Simulation summary

We ran LDA on Sc$_{2}$AgAsSe$_{2}$ (space group I-4m2) and found that its lowest optical phonon at the zone centre (negative if imaginary) is 16.20 cm⁻¹.

We ran PBEsol on dizirconium silicide (Zr$_{2}$Si) (space group I4/mcm) (+1.6% biaxial strain in (001), no Poisson relaxation) and found that its lowest optical phonon at the zone centre (negative if imaginary) is 141.7 cm⁻¹.

When ordered Ga$_{0.5}$Al$_{0.5}$As$_{0.5}$P$_{0.25}$Sb$_{0.25}$ (space group P2) is calculated with PBEsol, the lowest optical phonon at the zone centre (negative if imaginary) is 66.81 cm⁻¹.

We ran PBEsol+D3(BJ) on lead tetrachloride (PbCl$_{4}$) (space group I-42m) (external pressure of 6 GPa) and found that its lowest optical phonon at the zone centre (negative if imaginary) is 51.54 cm⁻¹.

When MgHgS2 (space group P3m1) (+1.5% uniaxial strain along [1-100]) is calculated with PET-OMAD-S (machine-learned potential), the lowest optical phonon at the zone centre (negative if imaginary) is 20.96 cm⁻¹.

We ran PBEsol on Al$_{5}$GaP$_{6}$ (space group P-4m2) (external pressure of 4 GPa) and found that its lowest optical phonon at the zone centre (negative if imaginary) is 75.06 cm⁻¹, its mean lattice thermal conductivity at 300 K is 41.69 W/(m K), its lattice thermal conductivity across the c axis at 300 K is 46.48 W/(m K), its lattice thermal conductivity along the c axis at 300 K is 32.12 W/(m K) and its mean lattice thermal conductivity at 300 K with a single isotope of each element is 42.21 W/(m K).

When copper(I) sulfide (Cu$_{2}$S) (space group C2/m) is calculated with rVV10, the lowest optical phonon at the zone centre (negative if imaginary) is -72.00 cm⁻¹.

We ran r²SCAN on Na2TlNbO4 (space group I-42m) (-1% biaxial strain in the (001) plane) and found that its lowest optical phonon at the zone centre (negative if imaginary) is 18.85 cm⁻¹, its mean electronic relative permittivity is 3.629, its long-wavelength refractive index (mean over directions) is 1.905 and its birefringence (extraordinary less ordinary index) is -0.038.

When TaRu$_{4}$Ti$_{3}$ (space group Pmmm) is calculated with MACE-MPA-0 (machine-learned potential), the lowest optical phonon at the zone centre (negative if imaginary) is 85.87 cm⁻¹.

We ran r2SCAN+D3(BJ) on Li2S (space group Pnma) (-1.5% biaxial strain in the (100) plane) and found that its lowest optical phonon at the zone centre (negative if imaginary) is 104.8 cm⁻¹, its mean electronic relative permittivity is 4.160 and its long-wavelength refractive index (mean over directions) is 2.039.

We ran SevenNet-l3i5 (machine-learned potential) on Sn$_{2}$ZnCrO$_{6}$ (space group R3) and found that its lowest optical phonon at the zone centre (negative if imaginary) is -30.59 cm⁻¹.

When AlZnTi$_{2}$ (space group I4/mmm) is calculated with HSE06, the lowest optical phonon at the zone centre (negative if imaginary) is 191.8 cm⁻¹.

We ran PBEsol on magnesium metaphosphate (MgP$_{2}$O$_{6}$) (space group P-31m) and found that its lowest optical phonon at the zone centre (negative if imaginary) is 278.6 cm⁻¹, its mean electronic relative permittivity is 3.235, its long-wavelength refractive index (mean over directions) is 1.798 and its birefringence (extraordinary less ordinary index) is -0.145. As measured, MgP2O6 (amorphous) has a refractive index of 1.4974 (at 546.06 nm, melt-quenched glass).

We ran PBEsol on Rb2AsF5 (space group I4mm) (on the lattice of Cs2AsF5) and found that its lowest optical phonon at the zone centre (negative if imaginary) is -25.42 cm⁻¹.

We ran r²SCAN on PbCs$_{2}$BrI$_{3}$ (space group Immm) (under biaxial strain of -0.8% in the (001) plane) and found that its lowest optical phonon at the zone centre (negative if imaginary) is 17.37 cm⁻¹, its mean electronic relative permittivity is 3.798 and its long-wavelength refractive index (mean over directions) is 1.949.

When Cu$_{2}$Ge (space group Fm-3m) is calculated with PBEsol, the lowest optical phonon at the zone centre (negative if imaginary) is 149.6 cm⁻¹.

We ran r²SCAN on CdGa$_{3}$Ba (space group I4mm) and found that its lowest optical phonon at the zone centre (negative if imaginary) is 47.99 cm⁻¹.

When ordered W$_{0.75}$Mo$_{0.25}$S$_{1.25}$Se$_{0.75}$ (space group P3m1) (+0.8% uniaxial deformation along [11-20]) is calculated with GFN1-xTB (tight binding) (remark: doubtful: it relaxed to a cell whose proportions differ from the given one's by over 8%), the lowest optical phonon at the zone centre (negative if imaginary) is 14.57 cm⁻¹.

We ran PBEsol on ordered Hg$_{0.25}$Zn$_{0.75}$S (space group R3m) and found that its lowest optical phonon at the zone centre (negative if imaginary) is 29.22 cm⁻¹, its mean lattice thermal conductivity at 300 K is 3.231 W/(m K), its lattice thermal conductivity across the c axis at 300 K is 4.225 W/(m K) and its mean lattice thermal conductivity at 300 K with a single isotope of each element is 3.372 W/(m K).

We ran vdW-DF on ScAgS$_{2}$ (space group P-4m2) and found that its lowest optical phonon at the zone centre (negative if imaginary) is 42.58 cm⁻¹.

When Cs2LiIrCl6 (space group Fm-3m) is calculated with PBEsol, the lowest optical phonon at the zone centre (negative if imaginary) is 54.79 cm⁻¹, the mean electronic relative permittivity is 3.636, the long-wavelength refractive index (mean over directions) is 1.907 and the birefringence (extraordinary less ordinary index) is 0.000.

When GaTi$_{4}$Si (space group I422) is calculated with MACE-MPA-0 (machine-learned potential), the lowest optical phonon at the zone centre (negative if imaginary) is 80.96 cm⁻¹.

When LiSnAs (space group P3m1) is calculated with vdW-DF-C09, the lowest optical phonon at the zone centre (negative if imaginary) is 160.9 cm⁻¹.

We ran PET-OMat-S (machine-learned potential) on Sc4GaAlN6 (space group Amm2) and found that its lowest optical phonon at the zone centre (negative if imaginary) is -74.05 cm⁻¹.